Simulation summary

Formula & Space group & System & Method & Result \\
\hline
Ru5Si3(110) [Pbam] on PtSi(101) [Pnma] & - & - & r2SCAN+rVV10 & work of interfacial separation 4.00 J/m^2; minimum interfacial distance 2.35 Å; Φ(Ru5Si3) − Φ(PtSi) -0.388 eV \\
SrGeOS2 & P212121 & - & r2SCAN meta-GGA & magnitude of CQ(Ge) 33.3 MHz; Ge NQR frequency ν_NQR (highest line) 5.12 MHz; oxygen electric field gradient (Vzz) 10.2 ×10²¹ V/m²; oxygen electric field gradient (EFG) asymmetry parameter 0.65; magnitude of CQ(O) 6.33 MHz; O NQR frequency ν_NQR (highest line) 1.78 MHz \\
scheelite-type MoBaO4 & I41/a & ε = +2.4% along [100], all other strain components zero & SevenNet-0 (machine-learned potential) & E_strain 2.450 meV/atom; σ_uniaxial (tensile > 0) 1.832 GPa \\
interface between V(110) and Ca-terminated CaZrO3(010) & - & - & r2SCAN+rVV10 with HSE06 band edges & Schottky barrier to the conduction band 0.77 eV \\